tetragonal ordered BeTe$_{0.5}$Se$_{0.5}$ (I$\bar{4}$2d, tetragonal), V$_\text{Te}$
functional: r²SCAN with HSE06 band edges
spectral width of the emission at T = 300 K (e⁻ capture, initial q = +2): 0.34 eV

monoclinic AlF$_{5}$Sr (P2$_{1}$/c, monoclinic), Sm$_\text{Sr}$, Wyckoff position 4e at (0.18, 0.22, 0.36)
functional: r²SCAN with HSE06 band edges
PL FWHM (300 K, hole capture, initial charge 0): 0.80 eV

orthorhombic Ca$_{2}$O$_{4}$Pd (Pbam, orthorhombic), La$_\text{Ca}$
functional: r²SCAN with HSE06 band edges
remark: further charges may be stable
PL FWHM (300 K, hole capture, initial charge 0): 0.49 eV

monoclinic ordered ZnSiAs$_{0.5}$P$_{1.5}$ (C2, monoclinic), Si$_\text{Zn}$
functional: r²SCAN with HSE06 band edges
PL FWHM (300 K, hole capture, initial charge +1): 0.32 eV